Computed values

orthorhombic ordered PbMg0.5Zn0.5Te2 [Pmmm] by r²SCAN → volume of the conventional unit cell 243.0 Å³, number of atoms in the cell 8